r²SCAN run on CoTiPo (F-43m, no. 216) finished: E_form = -0.01 eV per atom
PET-OMAD-S (machine-learned potential) run on CaZnGe (P4/nmm) finished: C44 = 39.00 GPa, ν_VRH = 0.238, aggregate compressional wave velocity V_P = 4.697 km s⁻¹, polycrystalline transverse sound velocity = 2.755 km s⁻¹, Debye temperature derived from elastic moduli = 333.2 K
PET-MAD-S 1.6 (machine-learned potential) run on ZnCdTe2 (Pmc2_1, no. 26) finished: mean atomic volume = 31.7 A^3/atom
HSE run on InFe6Sb (P4/mmm, no. 123) finished: DOS near E_F (about ±0.2 eV) = 0.334 states/eV per atom, spin polarization near E_F = -30.87 %, largest single-site spin moment (m_max) = 3.097 μ_B